DFT results

AlAs1−xPx (x = 0.125)/GaAs heterojunction, strained to GaAs (001) / HSE06 + SOC / CBO (GaAs relative to AlAs0.875P0.125) -0.031 eV / VBO (AlAs0.875P0.125 relative to GaAs) -0.639 eV / computed band gap of AlAs0.875P0.125 1.974 eV / computed band gap of GaAs 1.304 eV
CeMn2B6 [Immm, orthorhombic] / r²SCAN / Drude plasma energy ħΩ_p 2.23 eV / r.m.s. Fermi speed 2.23 ×10⁵ m/s / λ × ρ0 23.5 ×10⁻¹⁶ Ω m² / lowest plasma frequency ωp 1.96 eV / ħω_p (max) 2.50 eV / resistivity–mean free path product along the best axis 17.9 ×10⁻¹⁶ Ω m²
Ag3Sc2AlO6 [C2/m, monoclinic] / r²SCAN / Al–neighbour distance averaged over the 6 closest atoms 1.932 angstrom / Sc–neighbour distance averaged over the 6 closest atoms 2.116 angstrom
Bi3SbTe6 [R-3m, rhombohedral] / r²SCAN+rVV10 and r²SCAN / mean optical dielectric constant 26.61
Sc3Rh3GeAs2 [P-62m, hexagonal] / r²SCAN / V/N 16.3 Å³ per atom
HfAu2 [I4/mmm, tetragonal] / r²SCAN / ω_max 163 cm⁻¹ / phonon band center 101 cm⁻¹ / Debye temperature ΘD based on the mean phonon frequency ⟨ω⟩ 193 K / widest gap in the phonon density of states 0 cm⁻¹ / zero-point energy 18.7 meV/atom / specific heat at constant volume at 298 K 0.128 J g⁻¹ K⁻¹
RbNbO(SO4)2 [Pnma, orthorhombic] / r²SCAN / number of electrons in occupied 4p states per Rb atom 6.0 / occupied Rb 4p band centre relative to the VBM -7.85 eV / number of electrons in occupied 4d states per Nb atom 2.6 / occupied Nb 4d band centre relative to the VBM -3.57 eV / number of electrons in occupied 3p states per S atom 1.2 / occupied S 3p band centre relative to the VBM -6.05 eV
YScMg4 [Immm, orthorhombic] / r²SCAN / DOS at the Fermi level 0.78 per eV per atom
CsVO2(SO4) [Pbcm, orthorhombic] / HSE06 / computed direct gap Eg^dir 3.34 eV / computed Eg (with SOC) 3.34 eV
Li2In2S3Se [C2, monoclinic] / PBEsol (remark: without LO-TO splitting) / maximum zone-center phonon frequency (no LO-TO splitting) 375 cm⁻¹
Y2ZnSe4 spinel, Se_Zn / HSE06 (remark: further charges may be stable) / (+2/+1) defect level above the top of the valence band 0.09 eV / (+2/+1) defect level below the bottom of the conduction band 0.97 eV / (+1/0) defect level above the top of the valence band 0.18 eV / (+1/0) defect level below the bottom of the conduction band 0.88 eV
ScHfCoRh [F-43m] / r²SCAN / logarithmic derivative of the magnetic moment with respect to volume 1.36 / bulk modulus of elasticity 148 GPa